First-principles data

Calculations on SrLa2AlO (P4/mmm) with r2SCAN+rVV10 yield a 400–700 nm absorption cross section per volume of a sphere in water in the small-particle limit of 26 μm²/μm³ and a 700–1350 nm absorption cross section per volume of a sphere in water in the small-particle limit of 4.7 μm²/μm³.
With r2SCAN, we obtain for ZrNb2Al (#123) a 400–700 nm absorption cross section per volume of a sphere in water in the small-particle limit of 11 μm²/μm³ and a 700–1350 nm absorption cross section per volume of a sphere in water in the small-particle limit of 4.1 μm²/μm³.
Calculations on V3Al2N (P4132) with r2SCAN yield a 400–700 nm absorption cross section per volume of a sphere in water in the small-particle limit of 14 μm²/μm³ and a 700–1350 nm absorption cross section per volume of a sphere in water in the small-particle limit of 5.2 μm²/μm³.
With r2SCAN, we obtain for PaSiB (P-6m2) a 400–700 nm absorption cross section per volume of a sphere in water in the small-particle limit of 13 μm²/μm³ and a 700–1350 nm absorption cross section per volume of a sphere in water in the small-particle limit of 4.9 μm²/μm³.
With r2SCAN, we obtain for Sr2Ir2InSn3 (#8) a 400–700 nm absorption cross section per volume of a sphere in water in the small-particle limit of 19 μm²/μm³ and a 700–1350 nm absorption cross section per volume of a sphere in water in the small-particle limit of 7.3 μm²/μm³.
With r2SCAN, we obtain for SrMgCu (#71) a 400–700 nm absorption cross section per volume of a sphere in water in the small-particle limit of 33 μm²/μm³ and a 700–1350 nm absorption cross section per volume of a sphere in water in the small-particle limit of 4.6 μm²/μm³.
With r2SCAN, we obtain for Sc3ZrPt12 (P4/mmm) a 400–700 nm absorption cross section per volume of a sphere in water in the small-particle limit of 6.8 μm²/μm³ and a 700–1350 nm absorption cross section per volume of a sphere in water in the small-particle limit of 3.4 μm²/μm³.
With r2SCAN, we obtain for Sm2Ru3Ge5 (#72) a 400–700 nm absorption cross section per volume of a sphere in water in the small-particle limit of 11 μm²/μm³ and a 700–1350 nm absorption cross section per volume of a sphere in water in the small-particle limit of 5.1 μm²/μm³.
With r2SCAN, we obtain for Ti4Nb3Sn (#123) a 400–700 nm absorption cross section per volume of a sphere in water in the small-particle limit of 14 μm²/μm³ and a 700–1350 nm absorption cross section per volume of a sphere in water in the small-particle limit of 3.9 μm²/μm³.
Calculations on YZr2Zn3 (#123) with r2SCAN yield a 400–700 nm absorption cross section per volume of a sphere in water in the small-particle limit of 14 μm²/μm³ and a 700–1350 nm absorption cross section per volume of a sphere in water in the small-particle limit of 4.7 μm²/μm³.
With r2SCAN, we obtain for Mg2Rh3Ga (#65) a 400–700 nm absorption cross section per volume of a sphere in water in the small-particle limit of 21 μm²/μm³ and a 700–1350 nm absorption cross section per volume of a sphere in water in the small-particle limit of 7.3 μm²/μm³.
Calculations on RhPt3Zn4 (#123) with r2SCAN yield a 400–700 nm absorption cross section per volume of a sphere in water in the small-particle limit of 18 μm²/μm³ and a 700–1350 nm absorption cross section per volume of a sphere in water in the small-particle limit of 5.6 μm²/μm³.
With r2SCAN, we obtain for ScNi4Cu8 (I4/mmm) a 400–700 nm absorption cross section per volume of a sphere in water in the small-particle limit of 16 μm²/μm³ and a 700–1350 nm absorption cross section per volume of a sphere in water in the small-particle limit of 4.9 μm²/μm³.
Calculations on K2RhBr2Cl4 (#139) with r2SCAN+rVV10 yield a 400–700 nm absorption cross section per volume of a sphere in water in the small-particle limit of 4.7 μm²/μm³ and a 700–1350 nm absorption cross section per volume of a sphere in water in the small-particle limit of 1.3 μm²/μm³.
Calculations on MgAgZnGa2 (#63) with r2SCAN yield a 400–700 nm absorption cross section per volume of a sphere in water in the small-particle limit of 8.4 μm²/μm³ and a 700–1350 nm absorption cross section per volume of a sphere in water in the small-particle limit of 1.9 μm²/μm³.
With r2SCAN+rVV10, we obtain for La2AgBi (#123) a 400–700 nm absorption cross section per volume of a sphere in water in the small-particle limit of 17 μm²/μm³ and a 700–1350 nm absorption cross section per volume of a sphere in water in the small-particle limit of 7.2 μm²/μm³.